Q: What does PBE give for ordered LiTa₀.₅Nb₀.₅O₃ [R3, no. 146]?
A: The unit-cell volume (hexagonal axes) is 325.8 Å³ and the number of atoms in the cell is 30.

Q: What does r2SCAN give for ZnAgNiLa₂ [P2₁/m, no. 11]?
A: The volume of the unit cell is 235.5 Å³ and the number of formula units Z is 2.

Q: What does r2SCAN give for Ti₇WC₁₆O₄₈ [P1̄, no. 2]?
A: The cell volume V (Z = 1) is 838.8 Å³.

Q: What does r2SCAN give for Y5Sc3O12 [P-1]?
A: The cell volume is 254.4 Å³ and the number of formula units Z is 1.